DFT results

Formula; Symmetry; Method; Density of states within about 0.2 eV of the Fermi level [states/eV per atom]; Shear modulus (Hill average) [GPa]; Young's modulus (Hill average) [GPa]; Elastic constant C11 [GPa]; Elastic constant C12 [GPa]; Elastic constant C44 [GPa]
Hf3ZrO; Pm-3m; DFT (LDA); 0.644; 81.45; 208.0; 241.7; 111.8; 94.77